[DFT (r2SCAN)] Sr3W2O9 [C2/c], (10-2) surface, ending in O over O: vertical relaxation of surface oxygen (negative towards the centre of the slab) = -0.05 Å
[r2SCAN+rVV10] Ca₃MgTe₄ [No. 65], (2 0 1) surface plane, terminated by Te over Ca₃MgTe₂: vertical relaxation of surface tellurium (negative towards the centre of the slab) = -0.01 Å
[DFT (r2SCAN)] Ca₂Pt₂Cd [No. 71], (0 0 1) surface plane, terminated by Ca over Pt₂Cd: vertical relaxation of surface calcium (negative towards the centre of the slab) = -0.17 Å
[DFT (r2SCAN)] Y₆PdZn₅ [No. 71], (1 0 0) surface plane, terminated by Y₆PdZn₅ over Y₆PdZn₅: vertical relaxation of surface yttrium (negative towards the centre of the slab) = 0.01 Å, vertical relaxation of surface palladium (negative towards the centre of the slab) = -0.45 Å, vertical relaxation of surface zinc (negative towards the centre of the slab) = -0.08 Å
[DFT (r2SCAN)] LuCu2Si2 [I4/mmm], (101) surface, ending in half a plane of Lu over Cu: vertical relaxation of surface lutetium (negative towards the centre of the slab) = -0.34 Å
[r2SCAN+rVV10] I-copper tungsten sulfide, (0 0 1) surface plane, terminated by 2 S over Cu₂W: vertical relaxation of surface sulfur (negative towards the centre of the slab) = 0.02 Å
[r2SCAN+rVV10] Hf₂TiS₆ [No. 12], (2 0 1̄) surface plane, terminated by 3 S over Hf₂Ti: vertical relaxation of surface sulfur (negative towards the centre of the slab) = 0.01 Å
[DFT (r2SCAN)] SrAuIn [No. 62], (0 0 1) surface plane, terminated by In over Au: vertical relaxation of surface indium (negative towards the centre of the slab) = 0.04 Å
[DFT (r2SCAN)] LaIr4B4 [P42/n], (130) surface, ending in B over B and Ir: vertical relaxation of surface boron (negative towards the centre of the slab) = -0.30 Å
[DFT (r2SCAN)] ramsdellite titanium dioxide [No. 62], (1 0 1) surface plane, terminated by O over TiO: vertical relaxation of surface oxygen (negative towards the centre of the slab) = 0.05 Å
[DFT (r2SCAN)] LaIrGe₂ [No. 63], (1 1 0) surface plane, terminated by La over Ge: vertical relaxation of surface lanthanum (negative towards the centre of the slab) = -0.32 Å
[DFT (r2SCAN)] zircon-type thorium germanate, (1 0 0) surface plane, terminated by O over ThGeO₂: vertical relaxation of surface oxygen (negative towards the centre of the slab) = -0.09 Å
[DFT (r2SCAN)] Mo₅Al₂₂ [No. 43], (1 0 0) surface plane, terminated by Al over MoAl: vertical relaxation of surface aluminum (negative towards the centre of the slab) = -0.01 Å
[DFT (r2SCAN)] Gd₅Au₂Sb [No. 140], (1 0 1) surface plane, terminated by a half layer of Gd over Gd and Au: vertical relaxation of surface gadolinium (negative towards the centre of the slab) = -0.23 Å
[DFT (r2SCAN)] scandium fluoride (ScF₃) [No. 191], (101̄0) surface plane, terminated by a half layer of ScF over 2 F: vertical relaxation of surface scandium (negative towards the centre of the slab) = -0.92 Å, vertical relaxation of surface fluorine (negative towards the centre of the slab) = 0.89 Å
[DFT (r2SCAN)] Mg₂Ni₃Si Laves phase, (101̄1) surface plane, terminated by a half layer of Ni over Mg: vertical relaxation of surface nickel (negative towards the centre of the slab) = -0.16 Å
[DFT (r2SCAN)] CmPt2 [Fd-3m], (100) surface, ending in half a plane of Cm over 2 Pt: outer atoms move out from slab middle (Cm) = -0.21 Å
[DFT (r2SCAN)] Ni₃Sn [No. 59], (0 1 0) surface plane, terminated by a half layer of Ni over NiSn: vertical relaxation of surface nickel (negative towards the centre of the slab) = -0.33 Å
[r2SCAN+U+rVV10] CoSb₂S₂O₄F₁₂ [No. 2], (0 0 1) surface plane, terminated by F over F and O: vertical relaxation of surface fluorine (negative towards the centre of the slab) = 0.02 Å
[DFT (r2SCAN)] Na₂PdO₃ [No. 12], (1 0 1̄) surface plane, terminated by O over Na₂PdO: vertical relaxation of surface oxygen (negative towards the centre of the slab) = -0.07 Å
[r2SCAN+U] MgV₄O₁₀ [No. 2], (0 0 1) surface plane, terminated by O over V: vertical relaxation of surface oxygen (negative towards the centre of the slab) = -0.16 Å
[r2SCAN+U] lithium iron silicate (Li₂FeSiO₄) [No. 31], (1 1 0) surface plane, terminated by Fe over O: vertical relaxation of surface iron (negative towards the centre of the slab) = -0.33 Å
[DFT (r2SCAN)] ordered Hg₀.₂Cd₀.₈O [No. 87], (1 1 0) surface plane, terminated by a half layer of HgO over CdO: vertical relaxation of surface oxygen (negative towards the centre of the slab) = -0.09 Å, vertical relaxation of surface mercury (negative towards the centre of the slab) = 0.02 Å
[r2SCAN+rVV10] Hg₃Te₂Se [No. 44], (1 3 0) surface plane, terminated by a half layer of Hg over Te₂Se: vertical relaxation of surface mercury (negative towards the centre of the slab) = -1.39 Å
[DFT (r2SCAN)] Sr₃Sn₂O₇ [No. 63], (0 0 1) surface plane, terminated by a half layer of O over Sr₃Sn₂O₃: vertical relaxation of surface oxygen (negative towards the centre of the slab) = -0.34 Å
[DFT (r2SCAN)] GaIrS [Pmn21], (010) surface, ending in S over Ir: vertical relaxation of surface sulfur (negative towards the centre of the slab) = 0.14 Å
[r2SCAN+rVV10] vanadium ditelluride (VTe₂) [No. 12], (0 0 1) surface plane, terminated by Te over V: vertical relaxation of surface tellurium (negative towards the centre of the slab) = 0.09 Å
[DFT (r2SCAN)] BaPd2Sb2 [P4/nmm], (101) surface, ending in half a plane of Ba over PdSb: vertical relaxation of surface barium (negative towards the centre of the slab) = -0.23 Å
[DFT (r2SCAN)] Zn2SnO4 [P4122], (001) surface, ending in half a plane of Zn over ZnSnO4: vertical relaxation of surface zinc (negative towards the centre of the slab) = -0.71 Å
[DFT (r2SCAN)] iron trialuminide (FeAl₃) [No. 136], (1 1 1) surface plane, terminated by a half layer of Al over Al: vertical relaxation of surface aluminum (negative towards the centre of the slab) = -0.14 Å
[DFT (r2SCAN)] Sr₂AgCuO₄ [No. 123], (1 1 1) surface plane, terminated by O over Sr₂AgCuO₂: vertical relaxation of surface oxygen (negative towards the centre of the slab) = -0.27 Å
[DFT (r2SCAN)] BiTa₃O₉ [No. 11], (1 0 1̄) surface plane, terminated by Bi over 2 O: vertical relaxation of surface bismuth (negative towards the centre of the slab) = -0.11 Å